Calculated properties

crystal; space group; method; result
rhombohedral Au2GaSb; R-3m; DFT (PBEsol); "volume of the conventional unit cell (hexagonal axes) 243.1 Å³; number of atoms in the cell 12"
HfNb2CrC4; C2/m; r2SCAN meta-GGA; volume of the conventional unit cell (Z = 2) 178.3 Å³
triclinic Cr2O3F; P1; r2SCAN+U; "volume of the conventional unit cell 178.7 Å³; number of atoms in the cell 18"
Bi2InSbSe6; Pm; HSE06 hybrid DFT; volume of the conventional unit cell (Z = 1) 297.3 Å³
ZrPtGe; Pnma; r2SCAN+D3(BJ)-ATM; "volume of the conventional unit cell 203.8 Å³; number of formula units Z 4"
triclinic WPtCl6; P-1; HSE06+D3; "volume of the conventional unit cell 715.2 Å³; number of formula units Z 4; volume per atom 22.35 Å³"
orthorhombic RuSrO3; Imma; PET-OMat-S (machine-learned potential); "volume of the conventional unit cell 248.6 Å³; number of formula units Z 4"
MoSSe; P-6m2; DFT-LDA; volume of the conventional unit cell (Z = 2) 109.5 Å³